V3NbN4 (I4/mmm) was studied in r²SCAN+SOC, where its unit cell volume (16 atoms) equals 147.6 Å³ and its volume per atom equals 9.225 Å³.
Within r2SCAN, Y₃Ag₃Zn₂ (P6̄2m) is found to have a cell volume (8 atoms) of 176.0 Å³.
Within r2SCAN, TaO (tantalum monoxide) (Pm3̄m) is found to have a unit-cell volume of 74.52 Å³, a number of atoms in the cell of 6 and a volume per atom of 12.42 Å³.
CsCl-type YAu was studied in r2SCAN, where its unit cell volume (Z = 1) equals 46.08 Å³ and its volume per atom equals 23.04 Å³.
B2 RhZn was studied in r2SCAN, where its cell volume V equals 26.60 Å³ and its number of atoms in the cell equals 2.
ScCu₂Al (Fm3̄m) was studied in PBEsol, where its unit cell volume equals 231.1 Å³ and its number of formula units Z equals 4.
Hf₂ZrSe₆ (P3̄1m) was studied in SevenNet-l3i5+D3(BJ) (machine-learned potential), where its cell volume equals 221.2 Å³, its number of atoms in the cell equals 9 and its volume per atom equals 24.57 Å³.
ordered Al₀.₅Ga₁.₅Te₃ (P1) was studied in HSE06, where its cell volume V equals 324.2 Å³, its number of atoms in the cell equals 10 and its volume per atom equals 32.42 Å³.